First-principles data

Crystal & Space group & Case & Functional & Remark & Result \\
\hline
KCuS & Pnma & Cu vacancy, in the growth that favours it most & r2SCAN+rVV10 with HSE06 band edges & - & defect formation energy ΔHD,q (q = +1, EF = EV) 0.84 eV; defect formation energy ΔHD,q (q = 0, EF = EV) 1.42 eV; defect formation energy ΔHD,q (q = -1, EF = EV) 2.41 eV \\
PtF4 & Fdd2 & S on F's site, site 16b at 0.12 0.09 0.26, in the growth that favours it most & r2SCAN with HSE06 band edges & - & defect formation energy ΔHD,q (q = 0, EF = EV) 2.65 eV \\
alpha-PbO2 & #60 & Tm-for-Pb substitution, chemical potentials set by the host's decomposition products & r2SCAN with HSE06 band edges & further charges may be stable & defect formation energy ΔHD,q (q = +1, EF = EV) 0.08 eV \\
GeI₂La₂ & R3̄m & point defect Zr_La, optimal growth conditions for forming the defect & r2SCAN+rVV10 with HSE06 band edges & - & defect formation energy ΔHD,q (q = +1, EF = EV) 0.37 eV; defect formation energy ΔHD,q (q = 0, EF = EV) 1.06 eV \\
CuInSeS & Cc & Mg on In's site, in the growth that favours it most & r2SCAN with HSE06 band edges & - & defect formation energy ΔHD,q (q = 0, EF = EV) 0.91 eV; defect formation energy ΔHD,q (q = -1, EF = EV) 0.96 eV \\
AgGaMg₂Te₄ & I4̄2m & point defect Al_Mg, optimal growth conditions for forming the defect & r2SCAN+rVV10 with HSE06 band edges & - & defect formation energy ΔHD,q (q = +1, EF = EV) -0.75 eV; defect formation energy ΔHD,q (q = -1, EF = EV) 3.13 eV; defect formation energy ΔHD,q (q = -3, EF = EV) 8.44 eV \\
Ag₂BaMgO₈V₂ & P3̄ & point defect Ba_Ag, assuming phase equilibrium with the bulk decomposition products & r2SCAN with HSE06 band edges & further charges may be stable & defect formation energy ΔHD,q (q = +1, EF = EV) 0.21 eV; defect formation energy ΔHD,q (q = 0, EF = EV) 3.74 eV \\
La2Ti2O7 & P21 & interstitial O, in the growth that favours it most & r2SCAN with HSE06 band edges & - & defect formation energy ΔHD,q (q = 0, EF = EV) 1.87 eV; defect formation energy ΔHD,q (q = -1, EF = EV) 5.09 eV; defect formation energy ΔHD,q (q = -2, EF = EV) 6.91 eV \\
BaPtCl6 & C2/c & interstitial H, in the growth that favours it most & r2SCAN+rVV10 with HSE06 band edges & - & defect formation energy ΔHD,q (q = +1, EF = EV) -0.98 eV; defect formation energy ΔHD,q (q = 0, EF = EV) 1.21 eV; defect formation energy ΔHD,q (q = -1, EF = EV) 3.72 eV \\
Al₄O₈Si & C2/m & point defect Al_Si, optimal growth conditions for forming the defect & r2SCAN with HSE06 band edges & further charges may be stable & defect formation energy ΔHD,q (q = -1, EF = EV) 2.14 eV \\
In₂S₂Se₂Zn & P1 & point defect F_S, 1a position (0.62, 0.09, 0.75), optimal growth conditions for forming this defect & r2SCAN+rVV10 with HSE06 band edges & further charges may be stable & defect formation energy ΔHD,q (q = +1, EF = EV) -0.15 eV; defect formation energy ΔHD,q (q = -1, EF = EV) 2.85 eV; defect formation energy ΔHD,q (q = -2, EF = EV) 6.00 eV \\
Al₃NO₃ & R3̄m & point defect Al_N, optimal growth conditions for forming the defect & r2SCAN with HSE06 band edges & - & defect formation energy ΔHD,q (q = +4, EF = EV) -5.08 eV; defect formation energy ΔHD,q (q = +1, EF = EV) 5.84 eV; defect formation energy ΔHD,q (q = 0, EF = EV) 10.43 eV; defect formation energy ΔHD,q (q = -1, EF = EV) 15.18 eV \\